Calculated properties

At the PET-OMAD-S (machine-learned potential) level, monoclinic ordered Mg0.4Cd0.6Te in C2, #5 shows an E_form of -0.55 eV/atom.

At the DFT-r2SCAN level, tetragonal Cr2TbSi2 in I4/mmm, #139 shows a Tb 5d partial density of states at the Fermi level per eV per Tb atom of 0.41, a Cr 3d partial density of states at the Fermi level per eV per Cr atom of 0.55 and a Si 3p partial density of states at the Fermi level per eV per Si atom of 0.20.

At the r²SCAN+rVV10 shifted to the HSE06 gap level, trigonal LaH2I in P-3m1, #164 shows a direct optical absorption onset E_onset at 1 μm⁻¹ of 3.43 eV, a theoretical absorption edge offset above Eg of 0.52 eV, a direct optical absorption onset E_onset at 10 μm⁻¹ of 3.55 eV, an α at 589 nm (direct transitions only) of 0.00 per μm and an ideal solar cell efficiency η (thickness L = 0.5 μm, direct absorption) of 1.3 %.

According to DFT-r2SCAN, LaScCu2Si2 in P-3m1 has a calculated density of 5.52 g/cm³, an E_compound − E_competing phases of -10 meV atom⁻¹ and a DOS(EF) of 0.34 per eV per atom.

According to DFT-r2SCAN, Sc2Au6In in C2/m has a modulus of the indium nuclear quadrupole coupling e²Qq/h of 42.0 MHz and a highest pure quadrupole resonance frequency of indium of 6.98 MHz.

According to DFT-HSE06, hexagonal BiPd2Te in P-6m2, #187 has a DOS within ~0.2 eV of EF of 0.385 states/eV per atom and an avg. Fermi velocity vF of 6.598 10⁵ m/s.

According to DFT-HSE06, monoclinic CuPdTe4 in P2/m, #10 has a theoretical bandgap of 0.00 eV.

At the DFT-r2SCAN level, orthorhombic PtYCaSi3 in Imm2, #44 shows a D(EF) of 0.50 per eV per atom.

At the r²SCAN with HSE06 band edges level, an Ag interstitial in tetragonal CdAg2O4 in I41/a, #88 (in equilibrium with the phases into which the crystal would decompose) (remark: further charges may be stable) shows an energy of formation for net charge +1 with the electron chemical potential at the VBM of 1.04 eV.

According to DFT-HSE06, Si at the Ga position in orthorhombic Ga6Ba2O11 in Pnnm, #58 (site 8h at 0.11 0.29 0.21) has a (0/+) donor level above the valence band of 4.51 eV and a (0/+) donor level below the conduction band of 0.03 eV.

At the DFT-r2SCAN level, tetragonal V2Mg2BaO8 in I41/acd, #142 (at 600 K) shows a frequency below which phonons contribute 50% of κL of 55 1/cm and a frequency below which phonons contribute 90% of κL of 282 1/cm.

At the r²SCAN+rVV10 level, tetragonal K5Cl4F in I4/mmm, #139 shows a me* (DOS) of 0.59 m_e, a CB effective density of states at room temperature of 1.1e+19 cm⁻³, a splitting between the lowest and second-lowest conduction bands of 0.74 eV, an effective mass of a hole (m*h) of 3.5 m_e, a mh* (DOS) of 5.5 m_e and an effective density of states in the valence band at room temperature of 3.2e+20 cm⁻³.

At the DFT-HSE06 level, trigonal SnMgTeO6 in P-31c, #163 shows a theoretical bandgap of 3.12 eV.

According to MVS, cubic NbFePb2O6 in Fm-3m, #225 (+0.8% uniaxial strain along [110]) (remark: not the ground state) has a magnetization M of 0.50 μB per atom.

At the r²SCAN+D3(BJ) level, monoclinic CH4N2S in P21/c, #14 shows a theoretical direct band gap of 4.771 eV.

At the r²SCAN+rVV10 level, orthorhombic PtCs2Te2 in Immm, #71 shows a hole effective mass along the b axis of 0.70 m_e, an effective mass of holes in the a direction of 1.0 m_e and a hole effective mass along the c axis of 2.2 m_e.